First-principles data

1. WTeSe/ZrSe2 bilayer: r2SCAN+rVV10 Eb 15.67 meV/Å², vdW gap width 3.441 Å, potential step due to the interface dipole -0.105 eV
2. In2Se3-tet/PtSSe bilayer: r2SCAN+rVV10 Eb 13.03 meV/Å², vdW gap width 3.519 Å, potential step due to the interface dipole -0.04 eV
3. HfSeS/W0.75Mo0.25Te2 bilayer: r2SCAN+rVV10 (remark: unreliable, as it has next to no gap) Eb 15.53 meV/Å², vdW gap width 3.604 Å, potential step due to the interface dipole 0.124 eV
4. PtSSe/WS2 bilayer: r2SCAN+rVV10 Eb 16.07 meV/Å², vdW gap width 3.51 Å, potential step due to the interface dipole 0.001 eV
5. HfNBr/SnS bilayer: r2SCAN+rVV10 Eb 14.8 meV/Å², vdW gap width 3.51 Å, potential step due to the interface dipole -0.128 eV
6. WTe2/MoTe2 bilayer: r2SCAN+rVV10 Eb 17.1 meV/Å², vdW gap width 3.90 Å, potential step due to the interface dipole -0.0478 eV
7. ZrSe3 on PbI2: r2SCAN+rVV10 Eb 11.4 meV/Å², vdW gap width 3.65 Å, potential step due to the interface dipole 0.0209 eV
8. ZrSe2/SnS2 bilayer: r2SCAN+rVV10 Eb 12.96 meV/Å², vdW gap width 3.39 Å, potential step due to the interface dipole 0.042 eV
9. HfS2/MoTeSe bilayer: r2SCAN+rVV10 Eb 15.7 meV/Å², vdW gap width 3.38 Å, potential step due to the interface dipole 0.0587 eV
10. BiOCl/WTeSe bilayer: r2SCAN+rVV10 Eb 14.0 meV/Å², vdW gap width 3.39 Å, potential step due to the interface dipole -0.0427 eV
11. WTe2/PbI2 bilayer: r2SCAN+rVV10 Eb 11.7 meV/Å², vdW gap width 3.87 Å, potential step due to the interface dipole 0.0174 eV
12. PbO/ZrSeS bilayer: r2SCAN+rVV10 Eb 12.3 meV/Å², vdW gap width 3.46 Å, potential step due to the interface dipole -0.420 eV
13. MoSTe/ZrSe2 bilayer: r2SCAN+rVV10 (remark: unreliable, as it has next to no gap) Eb 16.51 meV/Å², vdW gap width 3.666 Å
14. InOBr/SnS2 bilayer: r2SCAN+rVV10 Eb 10.3 meV/Å², vdW gap width 3.46 Å, potential step due to the interface dipole -0.0181 eV
15. HfSeS/MoTe2 bilayer: r2SCAN+rVV10 Eb 15.44 meV/Å², vdW gap width 3.586 Å, potential step due to the interface dipole 0.114 eV
16. GeI2 on PbFI: r2SCAN+rVV10 Eb 9.66 meV/Å², vdW gap width 3.79 Å, potential step due to the interface dipole 0.00604 eV